Calculated properties

Rb2K2CdP2 (R-3m); PBEsol; lowest optical phonon at the zone centre (negative if imaginary) 43.43 cm⁻¹
GaPdHf (P-6m2, No. 187); HSE06; lowest optical phonon at the zone centre (negative if imaginary) 97.81 cm⁻¹
CuZrTi4 (P4/mmm, No. 123); SevenNet-l3i5 (machine-learned potential) (remark: doubtful: it relaxed to a cell whose proportions differ from the given one's by over 8%); lowest optical phonon at the zone centre (negative if imaginary) 62.76 cm⁻¹
Fe3InSn2 (P6/mmm); MACE-MPA-0 (machine-learned potential) (remark: not the ground state); lowest optical phonon at the zone centre (negative if imaginary) 51.73 cm⁻¹
strontium peroxide (C2/c, No. 15), (001) biaxial strain, ε = -0.75%; r²SCAN; lowest optical phonon at the zone centre (negative if imaginary) 107.6 cm⁻¹; mean lattice thermal conductivity at 300 K 4.124 W/(m K); mean lattice thermal conductivity at 300 K with a single isotope of each element 4.130 W/(m K)
Zr3SSe5 (P3m1, No. 156), P = 4 GPa; LDA; lowest optical phonon at the zone centre (negative if imaginary) 33.47 cm⁻¹
scandium(III) selenide (Immm, No. 71), under uniaxial strain of +1% in the [010] direction, other dimensions fixed; r²SCAN; lowest optical phonon at the zone centre (negative if imaginary) 76.77 cm⁻¹
AgTa2Cl12 (P-1, No. 2); r2SCAN+D3(BJ); lowest optical phonon at the zone centre (negative if imaginary) 39.00 cm⁻¹
Na3H2F (I4/mmm, No. 139); r²SCAN; lowest optical phonon at the zone centre (negative if imaginary) 130.7 cm⁻¹
Rb2AgAsF6 (Fm-3m); r²SCAN; lowest optical phonon at the zone centre (negative if imaginary) -45.02 cm⁻¹; mean electronic relative permittivity 2.842; long-wavelength refractive index (mean over directions) 1.686; birefringence (extraordinary less ordinary index) 0.000
H5NBr2 (Imm2, No. 44); PET-MAD-S 1.6+D3(BJ) (machine-learned potential); lowest optical phonon at the zone centre (negative if imaginary) 53.55 cm⁻¹
AlIn4Sb3As2 (Imm2, No. 44), lattice fixed to that of Ga4AlSb3As2; PBEsol; lowest optical phonon at the zone centre (negative if imaginary) -29.96 cm⁻¹
C4H10Se (P21, No. 4), P = 1 GPa; r2SCAN+D3(BJ); lowest optical phonon at the zone centre (negative if imaginary) 38.92 cm⁻¹
Co7Ag (Fm-3m), on the lattice of Co7Cu; HSE06; lowest optical phonon at the zone centre (negative if imaginary) 124.9 cm⁻¹
Ga4Ca2SrO9 (R32, No. 155); MACE-MPA-0+D3(BJ) (machine-learned potential); lowest optical phonon at the zone centre (negative if imaginary) -67.37 cm⁻¹
Li2BaGeSe2S2 (Fmm2), on the lattice of Li2PbGeSe2S2; PET-OMAD-S (machine-learned potential); lowest optical phonon at the zone centre (negative if imaginary) 63.43 cm⁻¹
Ag2CaGe2 (I4/mmm, No. 139), ε_[110] = -2%, uniaxial; PET-MAD-S 1.6 (machine-learned potential); lowest optical phonon at the zone centre (negative if imaginary) 60.03 cm⁻¹
SnTl2Te (I-42d, No. 122); r²SCAN; lowest optical phonon at the zone centre (negative if imaginary) 16.81 cm⁻¹
IrNaF6 (R-3, No. 148), ε_[1-100] = +1.5%, uniaxial; PBEsol; lowest optical phonon at the zone centre (negative if imaginary) 46.36 cm⁻¹
Cu2CdIn2Se3S2 (Cm); PBEsol; lowest optical phonon at the zone centre (negative if imaginary) 36.31 cm⁻¹
SnMgPb2Se4 (P2/m, No. 10); MACE-MPA-0 (machine-learned potential); lowest optical phonon at the zone centre (negative if imaginary) 29.49 cm⁻¹
Mn4CP (I422, No. 97), lattice fixed to that of Mn4BC; PBEsol; lowest optical phonon at the zone centre (negative if imaginary) 197.6 cm⁻¹
AgCs5Br4 (I4/mmm, No. 139); r2SCAN+D4; lowest optical phonon at the zone centre (negative if imaginary) 13.14 cm⁻¹; mean electronic relative permittivity 2.921; long-wavelength refractive index (mean over directions) 1.709
AuPdZr4 (P4/mmm, No. 123); PBEsol; lowest optical phonon at the zone centre (negative if imaginary) 60.95 cm⁻¹
PtMo (Pmma, No. 51), ε_[001] = -0.5%, uniaxial; PET-MAD-S 1.6 (machine-learned potential); lowest optical phonon at the zone centre (negative if imaginary) 92.27 cm⁻¹
tin telluride (P63mc, No. 186); LDA; lowest optical phonon at the zone centre (negative if imaginary) 21.13 cm⁻¹
Ta3Ge2Sn (P3m1, No. 156); PBEsol; lowest optical phonon at the zone centre (negative if imaginary) 22.73 cm⁻¹
Ga2MgSiN4 (I-42m, No. 121), P = 6 GPa; PBEsol; lowest optical phonon at the zone centre (negative if imaginary) 208.6 cm⁻¹; mean electronic relative permittivity 5.100; long-wavelength refractive index (mean over directions) 2.258; birefringence (extraordinary less ordinary index) 0.022
TlIn2RbSe4 (P-6m2, No. 187), (10-10) biaxial strain, ε = -2%; PBEsol; lowest optical phonon at the zone centre (negative if imaginary) 36.33 cm⁻¹
Zr3Mg (P-6m2, No. 187); HSE06; lowest optical phonon at the zone centre (negative if imaginary) 54.09 cm⁻¹
PdRh3Ca2 (R-3m, No. 166); PET-OMat-S (machine-learned potential); lowest optical phonon at the zone centre (negative if imaginary) 90.93 cm⁻¹
AlGa2As3 (P3m1, No. 156), (0001) biaxial strain, ε = +1.2%; PET-OMat-S (machine-learned potential); lowest optical phonon at the zone centre (negative if imaginary) 38.37 cm⁻¹